Simulation summary

Crystal  Symmetry  System  Functional  Remark  Result
PbCd<sub>4</sub>S<sub>5</sub>  I4/mmm, no. 139  -  HSE06 hybrid DFT  -  density of states N(E) averaged over approximately E<sub>F</sub> ± 0.2 eV 0.036 states/eV per atom
ordered Mg<sub>0.5</sub>Hg<sub>0.5</sub>Se  Cm, no. 8  -  r2SCAN and r2SCAN+rVV10  signs depend on the cell's orientation  electrooptic constant r<sub>11</sub> 9.39 pm/V; electrooptic constant r<sub>42</sub> -8.59 pm/V; electrooptic constant r<sub>23</sub> -5.72 pm/V; electrooptic constant r<sub>31</sub> -4.72 pm/V; electrooptic constant r<sub>62</sub> -4.58 pm/V; electrooptic constant r<sub>21</sub> -4.15 pm/V
Be<sub>2</sub>Zn<sub>3</sub>Se<sub>4</sub>Te  R3m, no. 160  -  HSE06 hybrid DFT  -  calculated band gap E<sub>g</sub> 2.5 eV
SbB<sub>3</sub>O<sub>6</sub>  C2, no. 5  T = 300 K  r2SCAN meta-GGA  -  upper cut-off frequency enclosing 50% of the integrated spectral thermal conductivity κ(ω) 65 cm^-1; upper cut-off frequency enclosing 90% of the integrated spectral thermal conductivity κ(ω) 500 cm^-1
AlGaN<sub>2</sub>(000-1) contacted by PtCoO<sub>2</sub>  -  -  r2SCAN with HSE06 band edges  this method failed its lab check  electron barrier height 0.75 eV; hole barrier height 3.44 eV
Ag<sub>2</sub>CuAu<sub>3</sub>  P3m1, no. 156  -  PET-MAD-S 1.6 (machine-learned potential)  without LO-TO splitting  ω<sub>max</sub>(Γ) 200 cm^-1
WPd2Ag  P4/mmm  +0.75% biaxial strain in the (001) plane  HSE06 hybrid DFT  -  calculated band gap E<sub>g</sub> 0.0 eV
BN  F-43m  (110) surface, ending in BN over BN  r2SCAN meta-GGA  -  γ<sub>surf</sub> 3.0 J/m^2
Ru<sub>3</sub>O<sub>8</sub>  P2<sub>1</sub>/c, no. 14  -  r2SCAN meta-GGA  -  mass density 6.10 g/cm^3; energy above the convex hull of competing phases 49 meV/atom; cohesive energy (E<sub>coh</sub>) 4.72 eV per atom; D(E<sub>F</sub>) 0.29 per eV per atom
Ga3AlN4  Cm  C on N's site, site 2a at 0.44 0 0.77  HSE06 hybrid DFT  -  charge-state transition level (+/0) referenced to the VBM 0.33 eV; charge-state transition level (+/0) under the CBM 3.40 eV; charge-state transition level (0/-) referenced to the VBM 1.06 eV; charge-state transition level (0/-) under the CBM 2.67 eV
Sr2Mn2SnO8  C2/m  (100) surface, ending in Sr over 4 O, from the bulk band edges  r2SCAN+U  -  surface EA 0.6 eV
Fe<sub>5</sub>Sb<sub>4</sub>  I4/m, no. 87  -  r2SCAN meta-GGA  -  mass density 7.50 g/cm^3; energy above the convex hull of competing phases 86 meV/atom; cohesive energy (E<sub>coh</sub>) 3.64 eV per atom; D(E<sub>F</sub>) 0.55 per eV per atom
V<sub>6</sub>O<sub>13</sub>  Cm, no. 8  -  r2SCAN+U  -  Fermi-level DOS projected onto V 3d orbitals (per eV per V atom) 0.14; Fermi-level DOS projected onto O 2p orbitals (per eV per O atom) 0.024
C<sub>18</sub>H<sub>10</sub>ClN<sub>3</sub>O<sub>3</sub>  P-1, no. 2  -  r2SCAN+rVV10  -  chlorine electric field gradient (V<sub>zz</sub>) 35.1 ×10²¹ V/m²; asymmetry parameter η of the Cl EFG tensor 0.11; absolute value of the nuclear quadrupole coupling constant of chlorine 69.2 MHz; Cl NQR frequency ν<sub>NQR</sub> (highest line) 34.7 MHz
Ru2ZnSn  Fm-3m  -  r2SCAN meta-GGA  -  unscreened free-carrier plasma energy ħω_p 6.66 eV; energy of the lowest plasmon mode 18.09 eV; fraction of incident sunlight absorbed by an opaque specimen 39 %; daylight transmittance of a 10 nm film 32 %; mean imaginary dielectric constant ε₂ due to interband transitions at wavelengths of 800 to 2500 nm 8.5
C<sub>15</sub>H<sub>10</sub>BF<sub>2</sub>N<sub>3</sub>O<sub>2</sub>  P-1, no. 2  -  r2SCAN+rVV10 shifted to the HSE06 gap  -  n(0) 2.01; electronic contribution to the dielectric constant 4.04; refractive index n (λ = 589 nm) 2.63; long-wavelength birefringence 0.660; birefringence (λ = 589 nm) 1.909; optical absorption edge at 1 μm⁻¹ (direct transitions only) 2.15 eV
gold(110) deposited on polar orthorhombic zirconia(110), fit 3  -  -  r2SCAN+rVV10  this method failed a lab check: work of separation  interfacial work of separation 1.22 J/m^2
melt-quenched amorphous silicon lanthanum oxide (Si<sub>0.63</sub>La<sub>0.37</sub>O<sub>1.815</sub>)  -  -  r2SCAN+rVV10  a learned potential made the glass; this method failed its lab check; its conductivities tend to be low  vibrational thermal conductivity at 100 K in the Allen–Feldman model 0.343 W/(m·K); vibrational thermal conductivity at 150 K in the Allen–Feldman model 0.449 W/(m·K); vibrational thermal conductivity at 200 K in the Allen–Feldman model 0.523 W/(m·K); vibrational thermal conductivity at 250 K in the Allen–Feldman model 0.576 W/(m·K); vibrational thermal conductivity at 400 K in the Allen–Feldman model 0.670 W/(m·K); vibrational thermal conductivity at 500 K in the Allen–Feldman model 0.705 W/(m·K)
Ba5Sr2Mg  Pmc21  -  r2SCAN meta-GGA  -  number of interstitial electrons per formula unit 0.09
BiGeTe3  P-31m  -  r2SCAN+D4  -  K<sub>0</sub> 22 GPa
ordered CaTe<sub>0.2</sub>Se<sub>0.8</sub>  I4/m, no. 87  (310)-oriented surface, Ca termination above Ca<sub>3</sub>TeSe<sub>4</sub>  r2SCAN+rVV10  -  directionally averaged tensile surface stress 1.0 N/m
Ca<sub>2</sub>LaN  P4/nmm, no. 129  -  r2SCAN meta-GGA  -  formation energy from the elements -0.7 eV per atom
HfMoSi  Pnma, no. 62  neutral Hf monovacancy (V<sub>Hf</sub>)  r2SCAN meta-GGA  -  ΔM<sub>tot</sub> per vacancy 0.00 μ_B
Cd2AsI  Pna21  -  HSE06 hybrid DFT  -  calculated band gap E<sub>g</sub> 1.5 eV
Tl<sub>2</sub>DyBiS<sub>4</sub>  P2/m, no. 10  -  r2SCAN+rVV10 shifted to the HSE06 gap  4f levels left out  calculated optical absorption onset relative to E<sub>g</sub> 0.64 eV; optical absorption edge at 10 μm⁻¹ (direct transitions only) 2.65 eV; absorption coefficient at 589 nm from direct transitions 2.7 per μm; ideal solar cell efficiency for a 0.5 μm thick absorber with direct absorption only 15.4 %
α-B<sub>2</sub>O<sub>3</sub>  P3<sub>1</sub>21, no. 152  T = 600 K  r2SCAN meta-GGA  -  lattice thermal conductivity κ<sub>L</sub> 5.2 W/(m·K); isotopically pure lattice thermal conductivity 5.3 W/(m·K); κ<sub>lat</sub> (grain size 100 nm) 4.8 W/(m·K); phonon thermal diffusivity D<sub>ph</sub> 1.5 mm²/s; volumetric heat capacity at constant volume 3.44 MJ/(m³ K); anharmonic phonon linewidth as a percentage of phonon frequency (weighted by heat capacity) 2.6
Ca<sub>2</sub>ZnO<sub>3</sub>  Cmc2<sub>1</sub>, no. 36  -  r2SCAN meta-GGA  -  low-frequency dielectric constant 10
Ca<sub>2</sub>Ni  I4/mcm, no. 140  -  DFT (PBEsol)  -  density of states N(E) averaged over approximately E<sub>F</sub> ± 0.2 eV 0.655 states/eV per atom; arithmetic mean of the Voigt and Reuss shear moduli 18.45 GPa; Hill-averaged Young's modulus 47.61 GPa; C11 70.94 GPa; C12 26.24 GPa; C13 23.57 GPa
Ca<sub>3</sub>Ga<sub>3</sub>Al<sub>2</sub>  Cmcm, no. 63  -  r2SCAN meta-GGA  -  imaginary part of the interband dielectric function at 3 eV 15; imaginary part of the interband dielectric function at 5 eV 4.9
LiYSe<sub>2</sub>  R-3m, no. 166  -  r2SCAN meta-GGA  -  cell volume per atom 23 A^3/atom
YSe2  P21/c  -  r2SCAN+SOC  The undoped crystal's own electrons and holes change the coefficient by 10 μV/K or more up to 10¹⁹ per cm³ at 600 K and up to 10¹⁹ at 900 K, and the second set's often at heavier doping and lower temperature too. Those values hang on the gap, and on giving electrons and holes the same relaxation time. r2SCAN usually makes a gap too narrow. HSE06 gives these bands a gap of 0.54 eV  Seebeck coefficient S (undoped, DOS scattering, 300 K) -227 μV/K; Seebeck coefficient S (undoped, DOS scattering, 600 K) -96 μV/K; Seebeck coefficient S (undoped, DOS scattering, 900 K) -31 μV/K
TlHgSbCl<sub>6</sub>  P-31c, no. 163  -  r2SCAN+rVV10  -  nearest-neighbour Sb–Cl distance 2.67 Å; nearest-neighbour Hg–Cl distance 2.68 Å; nearest-neighbour Tl–Cl distance 3.15 Å